DFT results

According to DFT-r2SCAN, IrPd3Ge4 (No. 6) has an absorption of a small sphere in water (400 to 700 nm) of 13 μm²/μm³ and an absorption of a small sphere in water (700 to 1350 nm) of 5.2 μm²/μm³. According to DFT-r2SCAN, Sr2Cu4SnAs3 (No. 115) has an absorption of a small sphere in water (400 to 700 nm) of 16 μm²/μm³ and an absorption of a small sphere in water (700 to 1350 nm) of 8.4 μm²/μm³.